DFT results

1. Zn2Fe(PO4)2 [P-1, #2]: r²SCAN+U electrons per atom (filled shells, Zn 3d) 9.9, band centre from the valence band top (filled shells, Zn 3d) -5.56 eV, electrons per atom (filled shells, Fe 3d) 6.1, band centre from the valence band top (filled shells, Fe 3d) -3.26 eV, electrons per atom (filled shells, P 3p) 1.1, band centre from the valence band top (filled shells, P 3p) -6.79 eV
2. TiMnGa4 [P4/mmm, #123]: r2SCAN electrons per atom (filled shells, Ti 3d) 3.0, band centre from the Fermi level (filled shells, Ti 3d) -2.19 eV, electrons per atom (filled shells, Mn 3d) 5.9, band centre from the Fermi level (filled shells, Mn 3d) -2.18 eV, electrons per atom (filled shells, Ga 4s) 1.1, band centre from the Fermi level (filled shells, Ga 4s) -6.79 eV
3. C14H9ClN4O2 [P21]: r²SCAN+rVV10 electrons per atom (filled shells, N 2p) 2.8, band centre from the valence band top (filled shells, N 2p) -5.43 eV, electrons per atom (filled shells, Cl 3p) 5.1, band centre from the valence band top (filled shells, Cl 3p) -3.03 eV
4. Ba5Au2In [I4/mcm, #140]: r2SCAN electrons per atom (filled shells, In 5p) 3.4, band centre from the Fermi level (filled shells, In 5p) -0.82 eV
5. BaBi2F12 [P1, #1]: r²SCAN+rVV10 electrons per atom (filled shells, Ba 5p) 6.0, band centre from the valence band top (filled shells, Ba 5p) -8.44 eV, electrons per atom (filled shells, Bi 6s) 0.9, band centre from the valence band top (filled shells, Bi 6s) -7.57 eV, electrons per atom (filled shells, Bi 6p) 0.8, band centre from the valence band top (filled shells, Bi 6p) -3.18 eV
6. C11H13BrN2O [P21]: r²SCAN+rVV10 electrons per atom (filled shells, N 2p) 3.8, band centre from the valence band top (filled shells, N 2p) -4.53 eV, electrons per atom (filled shells, Br 4p) 5.0, band centre from the valence band top (filled shells, Br 4p) -2.33 eV
7. ScO2 [C2/m]: r2SCAN electrons per atom (filled shells, Sc 3d) 1.2, band centre from the valence band top (filled shells, Sc 3d) -2.79 eV, electrons per atom (filled shells, O 2p) 4.7, band centre from the valence band top (filled shells, O 2p) -2.75 eV
8. Ba4RhAsBr2 [P2/m, #10]: r²SCAN+rVV10 electrons per atom (filled shells, Ba 5p) 6.0, band centre from the valence band top (filled shells, Ba 5p) -13.03 eV, electrons per atom (filled shells, Rh 4d) 9.2, band centre from the valence band top (filled shells, Rh 4d) -0.62 eV, electrons per atom (filled shells, As 4s) 1.8, band centre from the valence band top (filled shells, As 4s) -8.53 eV
9. Ti5VCo6 [Immm, #71]: r2SCAN electrons per atom (filled shells, Ti 3d) 2.9, band centre from the Fermi level (filled shells, Ti 3d) -2.33 eV, electrons per atom (filled shells, V 3d) 3.9, band centre from the Fermi level (filled shells, V 3d) -1.60 eV, electrons per atom (filled shells, Co 3d) 7.8, band centre from the Fermi level (filled shells, Co 3d) -2.51 eV
10. Rh2Zn6Ga [C2/m, #12]: r2SCAN electrons per atom (filled shells, Ga 4p) 2.8, band centre from the Fermi level (filled shells, Ga 4p) -4.46 eV
11. Cs2LaCuCl6 [Fm-3m, #225]: r²SCAN+rVV10 electrons per atom (filled shells, Cs 5p) 6.0, band centre from the valence band top (filled shells, Cs 5p) -8.70 eV, electrons per atom (filled shells, La 5d) 1.7, electrons per atom (filled shells, La 4f) 0.2, band centre from the valence band top (filled shells, La 4f) -3.25 eV, electrons per atom (filled shells, Cu 3d) 9.9
12. Y2NiCu2 [C2/m, #12]: r2SCAN electrons per atom (filled shells, Y 4d) 2.2, band centre from the Fermi level (filled shells, Y 4d) -2.16 eV, electrons per atom (filled shells, Ni 3d) 8.9, band centre from the Fermi level (filled shells, Ni 3d) -1.75 eV, electrons per atom (filled shells, Cu 3d) 9.7, band centre from the Fermi level (filled shells, Cu 3d) -3.34 eV